Computed values

compound	space group	theory	result
rock-salt TlBr	Fm-3m	PBE	cell volume 309.0 Å³; number of atoms in the cell 8
monoclinic Fe5Co6Al	C2/m	PBEsol	cell volume 265.4 Å³; number of atoms in the cell 24
Cs2RhF6	I4/mmm	r2SCAN	cell volume 365.9 Å³; number of atoms in the cell 18
monoclinic CsGaS3	P2_1/c	r2SCAN+rVV10	cell volume 565.4 Å³; number of formula units Z 4
rhombohedral NiSnF6	R-3	r2SCAN+rVV10	cell volume (hexagonal axes, Z = 3) 296.1 Å³
rhombohedral Cs3Sc2AlSb3H3	R3	r2SCAN	cell volume (hexagonal axes) 1158 Å³; number of atoms in the cell 36; volume per atom 32.17 Å³
SnAsO3	Fm-3m	SevenNet-l3i5 (machine-learned potential)	cell volume 509.5 Å³; number of atoms in the cell 40
tetragonal BaCaVO4	I4mm	PET-OMat-S (machine-learned potential)	cell volume 202.7 Å³; number of atoms in the cell 14; volume per atom 14.48 Å³
monoclinic TiMoAs4	Cm	r2SCAN	cell volume (Z = 2) 207.1 Å³; volume per atom 17.26 Å³
tetragonal SrMg2P2	I4/mmm	r2SCAN	cell volume (10 atoms) 226.3 Å³
cubic Ca6MnO8	Fm-3m	r2SCAN	cell volume 823.2 Å³; number of formula units Z 4; volume per atom 13.72 Å³
cubic calcium zirconate	Pm-3m	rigid-ion Morse (force field)	cell volume 70.15 Å³; number of atoms in the cell 5
full-Heusler Fe2MnSi	-	HSEsol	cell volume 195.5 Å³; number of formula units Z 4
Pt2Ni2GeSi	P4mm	rev-vdW-DF2	cell volume 80.01 Å³; number of formula units Z 1
tetragonal strontium diazenide (SrN2)	I4/mmm	LDA	cell volume 84.96 Å³; number of atoms in the cell 6; volume per atom 14.16 Å³
tetragonal Cs2UI4Br2	I4/mmm	PET-OMat-S (machine-learned potential)	cell volume (Z = 2) 868.8 Å³